crystal & space group & case & functional & result & experimental value \\
\hline
SrB2O4 & No. 60 & (001)-oriented surface & r²SCAN+rVV10 & surface ionisation energy 6.2 eV & - \\
SrLaRh2N2 & P-4m2 & - & DFT-HSE06 & formation energy from the elements -0.8 eV/atom & - \\
YHf2Cu6 & P6/mmm & - & DFT-r2SCAN & spectral extent of optical hyperbolicity 0.00 eV; average interband contribution to Im(ε) in the 800–2500 nm range 48 & - \\
PbGeP2O8 & No. 15 & at 600 kelvin & DFT-r2SCAN & median mean free path Λ of thermal energy carriers 0.80 nm; v_median of heat-carrying phonons 1.9 km s⁻¹; median lifetime of heat-carrying phonons 0.41 ps & - \\
AlBNP & No. 156 & under an applied pressure of 15 GPa & DFT (LDA) & volume 10 Å3/atom & - \\
C16H8BrClF3NO & P-1 & - & r²SCAN+rVV10 & energy above hull (E_hull) 292 meV per atom; E_coh 5.27 eV/atom; ρ 1.91 g/cc & - \\
KRbP6 & No. 125 & - & DFT-PBEsol & volume 30 Å3/atom & - \\
SrNp2N4 & I41/amd & - & r²SCAN shifted to the HSE06 gap & calculated E_onset − E_g 0.03 eV; E_onset (direct absorption, α = 10/μm) 2.45 eV; direct contribution to the absorption coefficient at 589 nm 0.00 per μm; limiting efficiency of a 0.5-micrometre-thick solar cell based on the direct absorption spectrum 14.3 % & - \\
Ga3In2P5 & No. 8 & - & DFT-PBEsol & calculated bandgap energy 1.1 eV & Ga0.6In0.4P (alloy, F-43m): optical gap 1.85 eV (approximate, 3.5-4 nm film made by ion implantation on GaP(111), optical absorption) \\
c-BN(110)/BP(110) & - & - & r²SCAN+rVV10 & work of separation W_sep 1.22 J/m2; minimum interfacial distance 1.56 Å; potential step due to the interface dipole -0.237 eV & - \\
SnLiKCl6 & No. 163 & - & r²SCAN+rVV10 & electron DOS mass m_de 1.6 m0; effective DOS N_c (T = 300 K) 5e+19 cm^-3; energy offset of the second conduction band from the first 0.00 eV; hole mass 12 m0; m_h* (DOS) 23 m0; valence band effective density of states N_v at 300 K 2.8e+21 cm^-3 & - \\
PdLa3O6 & No. 148 & - & DFT-r2SCAN & Néel temperature 2.1 K; magnetic ordering temperature in the mean-field approximation 2.9 K; Weiss constant θ -2.9 K; magnon bandwidth 0.76 meV; spin-wave velocity v_sw (maximum) 0.49 km s⁻¹; minimum spin-wave velocity 0.39 km s⁻¹ & - \\